Calculated properties

Compound; Symmetry; Theory; Remark; Result
KOCN; Ima2, orthorhombic; r2SCAN; -; net magnetisation 0.00 μB per formula unit
FeGe(OH)6; P1, triclinic; r2SCAN; -; net magnetic moment 2.00 μB/formula unit
NaCuO2; R-3m, rhombohedral; r2SCAN+U; -; total magnetic moment per formula unit 0.00 μB
MnCu4Zn5; P4/mmm; LDA; other calculations of this phase find no net moment; total magnetic moment 2.31 μB per formula unit
Ru3Ge3As4; Im-3m, cubic; r2SCAN; -; net magnetic moment 0.00 μB/formula unit
AgNbO3; R-3, rhombohedral; r2SCAN; -; magnetic moment 0.00 μB/formula unit
ScCo2Sn; Fm-3m; r2SCAN; -; total spin moment per formula unit 0.00 μB
YScMnNiIr; C2, monoclinic; r2SCAN; -; magnetic moment per formula unit 0.00 μB
Ti2Ir2PtZn; Cmmm; r2SCAN; -; magnetic moment 0.00 μB/formula unit
CuAlSn2; Imm2, orthorhombic; r2SCAN; -; magnetic moment per formula unit 0.00 μB
LiAl; Pmma, orthorhombic; r2SCAN; -; magnetic moment 0.00 μB/formula unit
GeV2O6; P42/mnm; r2SCAN; -; magnetic moment per formula unit 0.00 μB